DFT results

scandium tantalum oxide (ScTaO4) [Cmc21, #36] / HSE / conventional cell volume (Z = 4) 304.0 Å³
erlichmanite (OsS2) / revPBE / conventional cell volume 183.5 Å³ / number of atoms in the cell 12
Li2GeMoN4 [I-4, #82] / r²SCAN / conventional cell volume (16 atoms) 189.3 Å³
Ti2FeIr2CuGa2 [P-4m2] / r²SCAN / conventional cell volume (Z = 1) 110.4 Å³
Zr-Au-Ga compound Zr2AuGa [I4/mmm, #139] / LDA / conventional cell volume (8 atoms) 144.4 Å³
Lu-Pd-Ga compound LuPdGa [Pnma, #62] / r2SCAN+rVV10 / conventional cell volume 220.4 Å³ / number of formula units Z 4
strontium gallium arsenide (SrGa2As2) [P63/mmc, #194] / r²SCAN / conventional cell volume (10 atoms) 244.4 Å³
Au-Ag-Cu-Sn compound Au2AgCu2Sn [P-4m2, #115] / HSE / conventional cell volume 117.6 Å³ / number of formula units Z 1 / volume per atom 19.61 Å³
CoNiSi4 [C2/m] / GGA-PBEsol / conventional cell volume (24 atoms) 303.3 Å³ / volume per atom 12.64 Å³
CaHgOBr2 [C2/m, #12] / r²SCAN / conventional cell volume 484.0 Å³ / number of formula units Z 4
Y2TiCoSi2 [P-4m2] / PET-OMat-S (machine-learned potential) / conventional cell volume 113.3 Å³ / number of atoms in the cell 6
FeOCl·4H2O [P4/m, #83] / r2SCAN+rVV10 / conventional cell volume (Z = 1) 152.6 Å³
tantalum platinum silicide (TaPtSi) [Cmcm, #63] / GGA-PBEsol / conventional cell volume (12 atoms) 180.9 Å³ / volume per atom 15.07 Å³
In3Al2P2As3 [R3m, #160] / LDA / conventional cell volume (hexagonal axes) 731.7 Å³ / number of atoms in the cell 30
BaMnO4 [Pnma] / r2SCAN+rVV10 / conventional cell volume 356.2 Å³ / number of atoms in the cell 24
Ga3P2As [P63mc, #186] / GFN1-xTB (tight binding) / conventional cell volume 275.8 Å³ / number of formula units Z 2